DFT results

Q: What does DFT (PBEsol) give for Ba₄CuAgO₈ [Cmmm]?
A: The unit cell volume is 421.7 Å³, the number of atoms in the cell is 28 and the volume per atom is 15.06 Å³.

Task: estimate the PET-OMat-S (machine-learned potential) result for Cu2InGaSe2Te2 [C2].
Answer: unit cell volume 428.2 Å³ and number of formula units Z 2

Task: estimate the r2SCAN meta-GGA result for In₂GaP₂Sb [P3m1].
Answer: unit cell volume (6 atoms) 160.3 Å³

Q: What does r2SCAN meta-GGA give for stannite Ag2ZnSiSe4 [I-42m]?
A: The unit cell volume is 386.2 Å³ and the number of atoms in the cell is 16.

Task: estimate the rVV10 result for Zr3S4Te2 [C2/m].
Answer: unit cell volume 486.1 Å³, number of formula units Z 2 and volume per atom 27.00 Å³

Q: What does r2SCAN+D3(BJ) give for Hf₂Zr₂Se₇Te [Cm]?
A: The unit cell volume is 627.8 Å³ and the number of formula units Z is 2.

Task: estimate the MACE-MPA-0 (machine-learned potential) result for ZrTa₃C₃Si [R3m].
Answer: unit cell volume (hexagonal axes, Z = 3) 314.7 Å³ and volume per atom 13.11 Å³

Q: What does r2SCAN meta-GGA give for InCu₃O₂ [Pmma]?
A: The unit cell volume (Z = 2) is 186.1 Å³.

Q: What does r2SCAN meta-GGA give for RuNbO₄ [I4₁md]?
A: The unit cell volume is 268.1 Å³ and the number of formula units Z is 4.

Q: What does r2SCANh give for LiBiW₂O₈ [P2/c]?
A: The unit cell volume is 303.4 Å³ and the number of atoms in the cell is 24.

Q: What does r2SCAN meta-GGA give for PbSiC2 [R3m]?
A: The unit cell volume (hexagonal axes) is 169.1 Å³, the number of formula units Z is 3 and the volume per atom is 14.09 Å³.

Task: estimate the r2SCAN+rVV10 result for Pb₆C₅Ge [P3m1].
Answer: unit cell volume 246.5 Å³, number of atoms in the cell 12 and volume per atom 20.54 Å³

Task: estimate the DFT (PBEsol) result for ferrosilite (ferrous metasilicate) [Pbca] (remark: it relaxed far from the starting structure).
Answer: unit cell volume (80 atoms) 877.6 Å³

Q: What does r2SCAN meta-GGA give for ThAu2Ge2 [I4/mmm]?
A: The unit cell volume is 204.3 Å³ and the number of atoms in the cell is 10.

Q: What does MACE-MPA-0 (machine-learned potential) give for Ti₄NbW₃Cu₄ [Amm2]?
A: The unit cell volume is 361.7 Å³ and the number of formula units Z is 2.

Q: What does PET-OMat-S (machine-learned potential) give for wurtzite-stannite copper cadmium germanium sulfide [Pmn2₁]?
A: The unit cell volume (Z = 2) is 324.6 Å³ and the volume per atom is 20.29 Å³.

Task: estimate the r2SCAN meta-GGA result for CrPd₉Cu₂ [P4/mmm].
Answer: unit cell volume (12 atoms) 172.1 Å³

Task: estimate the rVV10 result for In₄TeSe₂S [Pm].
Answer: unit cell volume (8 atoms) 253.6 Å³ and volume per atom 31.69 Å³

Q: What does SevenNet-l3i5 (machine-learned potential) give for Ta₃Nb₂Rh [P4/mmm]?
A: The unit cell volume (Z = 1) is 105.6 Å³.

Q: What does r2SCAN meta-GGA give for SrY₂Te₄ [P2/m]?
A: The unit cell volume is 259.9 Å³ and the number of atoms in the cell is 7.

Task: estimate the DFT (PBEsol) result for Ga2Se2Te [I41md].
Answer: unit cell volume 564.0 Å³ and number of formula units Z 4

Task: estimate the HISS result for NbIrZn [P6̄m2].
Answer: unit cell volume (3 atoms) 45.00 Å³

Q: What does r2SCAN meta-GGA give for LaZn [Pm3̄m]?
A: The unit cell volume is 52.87 Å³ and the number of formula units Z is 1.

Task: estimate the DFT (PBEsol) result for NdTeSe₂O [P4/nmm].
Answer: unit cell volume 220.4 Å³, number of formula units Z 2 and volume per atom 22.04 Å³